{"compound": "F6 Ni1 Sn1", "space_group": "No. 148", "method": "harmonic phonons (r2SCAN+U, with PBE+U's Born charges)", "average vibrational frequency from r2SCAN with a Hubbard U correction [cm-1]": 294, "maximum phonon frequency ω_max calculated with r²SCAN+U [cm-1]": 649, "zero-point vibrational energy (ZPVE) calculated with r2SCAN+U [meV atom⁻¹]": 54.6, "phonon heat capacity at 298 K in the harmonic approximation (r2SCAN+U) [J/(mol K)]": 164.8}